compound  symmetry  theory  result
HfTi5Al3  P63/mcm  r2SCAN meta-GGA  logarithmic volume derivative of the magnetic moment 7.33; modulus of hydrostatic compression 112 GPa
Ca2 Co1 O6 Sc1  No. 14  r2SCAN+U  average Bader volume of Ca 11.3 Å^3; average Bader volume of Co 6.3 Å^3; average Bader volume of Sc 8.0 Å^3; average Bader volume of O 12.4 Å^3